Simulation summary

- Sr2Ni6Sn in C2/m, -0.5% uniaxial strain along [100]: r²SCAN+SOC density of electronic states g(E) within roughly 0.2 eV on either side of the Fermi level 0.848 states/eV per atom
- tetragonal GaNi3Pd4 in I4/mmm: PBEsol density of electronic states g(E) within roughly 0.2 eV on either side of the Fermi level 1.340 states/eV per atom, spin polarization near EF -61.12 %, largest atomic spin magnetic moment 0.694 Bohr magnetons, μ_orb of the most magnetic element 0.068 Bohr magnetons
- tetragonal CuZrMg2 in I4/mmm: BLYP density of electronic states g(E) within roughly 0.2 eV on either side of the Fermi level 0.533 states/eV per atom
- Ti3Se2S4 in C2/m, at 4 GPa: r2SCAN density of electronic states g(E) within roughly 0.2 eV on either side of the Fermi level 0.169 states/eV per atom
- Nb2CoNi2Si4 in P3m1: SCAN density of electronic states g(E) within roughly 0.2 eV on either side of the Fermi level 0.553 states/eV per atom
- ScAuIn5 in P4/mmm, -3% uniaxial strain along [001]: HSE06 density of electronic states g(E) within roughly 0.2 eV on either side of the Fermi level 0.344 states/eV per atom
- monoclinic WPdS2Se2 in C2/m: r²SCAN+rVV10 density of electronic states g(E) within roughly 0.2 eV on either side of the Fermi level 0.521 states/eV per atom
- W2SiGe in Cmmm: HSE06 density of electronic states g(E) within roughly 0.2 eV on either side of the Fermi level 0.470 states/eV per atom, mean Fermi velocity ⟨vF⟩ 9.315 10⁵ m/s
- orthorhombic GaTi2(001) surface in Cmcm, slab thickness = 11.3 Å: mBEEF density of electronic states g(E) within roughly 0.2 eV on either side of the Fermi level 1.246 states/eV per atom
- CuHfSi2, (100) film, t ≈ 7 Å, outermost Cu atoms replaced with Au: LDA density of electronic states g(E) within roughly 0.2 eV on either side of the Fermi level 0.553 states/eV per atom
- trigonal Ir2HfSc2 in P-3m1, +2.25% axial strain in the [11-20] direction: HSE06 density of electronic states g(E) within roughly 0.2 eV on either side of the Fermi level 0.511 states/eV per atom, strain energy 4.123 meV/atom, longitudinal stress in uniaxial tension (+) or compression (−) 2.969 GPa
- Nb8Al in I4/mmm, on the lattice of Nb8In: rMS-RPBEl density of electronic states g(E) within roughly 0.2 eV on either side of the Fermi level 1.102 states/eV per atom
- orthorhombic Sn7C in Pmm2, +1.5% axial strain in the [001] direction: MVS density of electronic states g(E) within roughly 0.2 eV on either side of the Fermi level 0.086 states/eV per atom
- tetragonal Y2Ag in P4/mmm: PBEsol density of electronic states g(E) within roughly 0.2 eV on either side of the Fermi level 0.992 states/eV per atom, G_VRH 29.39 GPa, aggregate Young's modulus Y (VRH) 75.39 GPa, c11 92.68 GPa, c12 40.58 GPa, c13 43.03 GPa
- trigonal Sc3As2Se in P-3m1: LDA density of electronic states g(E) within roughly 0.2 eV on either side of the Fermi level 0.301 states/eV per atom
- orthorhombic AlCuHf in Immm: EV93 density of electronic states g(E) within roughly 0.2 eV on either side of the Fermi level 0.680 states/eV per atom
- orthorhombic Nb3TaTi2 in Cmmm, in the unit cell of Ti2TaMo3: revTPSS density of electronic states g(E) within roughly 0.2 eV on either side of the Fermi level 1.643 states/eV per atom
- ZrZnInAl in Pmmm: r2SCAN density of electronic states g(E) within roughly 0.2 eV on either side of the Fermi level 0.241 states/eV per atom, mean Fermi velocity ⟨vF⟩ 8.553 10⁵ m/s, intraband plasma frequency ωp (isotropic average) 5.402 eV, ⟨ρλ⟩ (orientational average) 16.41 10⁻¹⁶ Ω m²
- tetragonal Pd4PtCo4 in I4/mmm: PBEsol density of electronic states g(E) within roughly 0.2 eV on either side of the Fermi level 0.852 states/eV per atom, spin polarization near EF -52.38 %, largest atomic spin magnetic moment 1.878 Bohr magnetons
- MoVS2Se2 in P3m1, at 1 GPa: BEEF-vdW density of electronic states g(E) within roughly 0.2 eV on either side of the Fermi level 0.225 states/eV per atom, spin polarization near EF -58.28 %, largest atomic spin magnetic moment 0.894 Bohr magnetons
- tetragonal AlPdHf4 in I422: r2SCAN density of electronic states g(E) within roughly 0.2 eV on either side of the Fermi level 0.966 states/eV per atom, G_VRH 23.82 GPa, aggregate Young's modulus Y (VRH) 67.29 GPa, c11 168.8 GPa, c12 111.8 GPa, c13 108.0 GPa
- Ti3WRu2, (110) film, about 9 Å thick, with Pt for the outermost Ru: vdW-DF-cx density of electronic states g(E) within roughly 0.2 eV on either side of the Fermi level 0.996 states/eV per atom
- TaZrMo4 in F-43m, on the lattice of HfZrMo4: PBEsol density of electronic states g(E) within roughly 0.2 eV on either side of the Fermi level 0.665 states/eV per atom
- rhombohedral CuSiAsTe in R3m: HSE06 density of electronic states g(E) within roughly 0.2 eV on either side of the Fermi level 0.157 states/eV per atom, mean Fermi velocity ⟨vF⟩ 4.199 10⁵ m/s